| compound | space group | method | result |
|---|---|---|---|
| TbThN2F | P3m1 | r2SCAN | unit-cell volume (5 atoms) 78.40 Å³ |
| CoNiGe2 | P21/m | r2SCAN | volume of the unit cell 104.9 Å³; number of atoms in the cell 8; volume per atom 13.11 Å³ |
| Pr4SbO4I | Cmmm | PBE | unit cell volume (20 atoms) 451.0 Å³ |
| Hg2SnGeAsP3 | P1 | MACE-MPA-0+D3(BJ) (machine-learned potential) | volume of the conventional unit cell (8 atoms) 194.2 Å³ |
| Ti6NbGa | Amm2 | PBEsol | unit-cell volume 262.1 Å³; number of formula units Z 2 |
| Si3B7C3P7 | R3m | PBE | conventional cell volume (hexagonal axes, 60 atoms) 684.6 Å³; volume per atom 11.41 Å³ |
| ZrTiCu2Si4 | P4mm | PBEsol | unit-cell volume 113.9 Å³; number of formula units Z 1; volume per atom 14.24 Å³ |
| 2H-zinc(II) sulfide | - | r2SCAN+D3(BJ) | cell volume 77.14 Å³; number of atoms in the cell 4; volume per atom 19.29 Å³ |
| MgZrZn2 | Fm-3m | MACE-MPA-0 (machine-learned potential) | conventional cell volume (Z = 4) 279.4 Å³ |
| YNbSe4 | C2/c | MACE-MPA-0 (machine-learned potential) | volume of the unit cell 605.2 Å³; number of formula units Z 4; volume per atom 25.22 Å³ |
| CuF3 | P6/mmm | r2SCAN | conventional cell volume 166.4 Å³; number of formula units Z 3 |
| cubic CaHfF6 | - | LDA | conventional cell volume (Z = 4) 586.8 Å³ |